Ba₂Bi₂O₅ [P4/mmm] | r2SCAN | per-atom electron population of the occupied O(2p) states 5.1 | EF-referenced center of mass of the occupied O 2p partial DOS -3.79 eV